First-principles data

Calculations on monoclinic Hf$_{2}$MoWO$_{10}$ [Cm, no. 8] with RPBE yield a conventional cell volume of 399.2 Å³ and a number of formula units Z of 2.

Calculations on orthorhombic TlGaAlP$_{3}$ [Imm2, no. 44] with PET-MAD-S 1.6 (machine-learned potential) yield a conventional cell volume of 270.9 Å³ and a number of formula units Z of 2.

With SevenNet-0 (machine-learned potential), we obtain for CaFe2O4 [Cmcm] a conventional cell volume of 311.1 Å³ and a number of formula units Z of 4.

With WC, we obtain for C12H30I4N2 [C2/m] (remark: doubtful: it relaxed to a cell whose proportions differ from the given one's by over 8%) a conventional cell volume of 1141 Å³ and a number of formula units Z of 2.

With AM05, we obtain for monoclinic Ag$_{2}$SrO$_{2}$ [C2/c, no. 15] a conventional cell volume of 343.0 Å³ and a number of atoms in the cell of 20.

Calculations on GeSe [Ibam] with rev-vdW-DF2 yield a conventional cell volume (Z = 8) of 389.5 Å³.

Calculations on wurtzite aluminum antimonide with PET-MAD-S 1.6 (machine-learned potential) yield a conventional cell volume of 118.2 Å³ and a number of formula units Z of 2.

Calculations on NiCuZnAl [F-43m] with DFT-r2SCAN yield a conventional cell volume of 193.9 Å³ and a number of atoms in the cell of 16.